Computed values

1. CuMg2GaSe4 in I-42m: r2SCAN band gap's slope at 300 K (by thermal expansion) -0.10 meV/K, band gap's zero point shift (by thermal expansion) -23 meV, band gap's shift at 300 K (by thermal expansion) -38 meV